First-principles data

HSE run on MgAuO₂ (Cmmm) finished: computed minimum vertical gap between the valence and conduction bands = 0.61 eV, computed fundamental gap including spin–orbit effects = 0.38 eV, computed min. direct gap (incl. SOC) = 0.61 eV
HSE run on K₂U₃O₈(IO₃)₄ (P-1) finished: computed minimum vertical gap between the valence and conduction bands = 4.06 eV, computed fundamental gap including spin–orbit effects = 3.59 eV, computed min. direct gap (incl. SOC) = 3.70 eV
HSE run on EuZn₂P₂ (P-3m1) finished: computed minimum vertical gap between the valence and conduction bands = 1.27 eV
HSE run on trifluorosulfonium tetrafluoroborate ((SF₃)(BF₄)) (Cmc2₁) finished: computed minimum vertical gap between the valence and conduction bands = 7.77 eV